BAs (001) with a Pt5Ga3 overlayer; r²SCAN with HSE06 band edges (remark: this method failed its lab check); barrier height ΦBn: 1.38 eV; barrier height ΦBp: 0.39 eV
O-terminated diamond (111) with a HfGe overlayer; r²SCAN with HSE06 band edges (remark: this method failed its lab check); barrier height ΦBn: 3.60 eV; barrier height ΦBp: 1.70 eV
WSi2 (001)/WO3 (001) contact; r²SCAN+rVV10 with HSE06 band edges (remark: this method failed a lab check: a barrier's change between two metals on one substrate); barrier height ΦBn: -0.591 eV; barrier height ΦBp: 2.26 eV
Pm-3m LaSn3(111) on Fm-3m Na2S(111); r²SCAN+rVV10 with HSE06 band edges (remark: this method failed a lab check: a barrier's change between two metals on one substrate); barrier height ΦBn: 1.19 eV; barrier height ΦBp: 2.40 eV
TaB2 (10-11)/NiO (100) contact; r²SCAN+rVV10 with HSE06 band edges (remark: this method failed a lab check: a barrier's change between two metals on one substrate); barrier height ΦBn: 2.68 eV; barrier height ΦBp: 1.94 eV
YCu5 (0001)/GaSb (111)A contact; r²SCAN+rVV10 with HSE06 band edges (remark: this method failed a lab check: a barrier's change between two metals on one substrate); barrier height ΦBn: 0.300 eV; barrier height ΦBp: 0.315 eV
In (101)–ZrSiO4 (100) interface; r²SCAN+rVV10 with HSE06 band edges; barrier height ΦBn: 1.67 eV
ZrPtGe (100)/CaO (100) contact; r²SCAN+rVV10 with HSE06 band edges (remark: this method failed a lab check: a barrier's change between two metals on one substrate); barrier height ΦBn: 0.723 eV; barrier height ΦBp: 4.59 eV
a-SiO2/1L MoTe2 interface; r²SCAN with hybrid band edges (remark: a learned potential made the glass; this method failed its lab check); conduction band discontinuity (barrier for electrons): 2.482 eV; valence band discontinuity (barrier for holes): 5.974 eV
Ni2Si (001)/FeSi (110) contact; r²SCAN+rVV10 with HSE06 band edges (remark: this method failed a lab check: a barrier's change between two metals on one substrate); barrier height ΦBn: 0.76 eV; barrier height ΦBp: 0.70 eV
Ni (001)–SnO2 (101) interface; r²SCAN+rVV10 with HSE06 band edges; barrier height ΦBn: -0.06 eV
In2AsP (110) with a CoSi2 overlayer; r²SCAN with HSE06 band edges (remark: this method failed a lab check: a barrier's change between two contacts on one III–V crystal; this method failed a lab check: a barrier's change between two nitrides or other such compounds on Si or Ge); barrier height ΦBn: -0.180 eV; barrier height ΦBp: 0.931 eV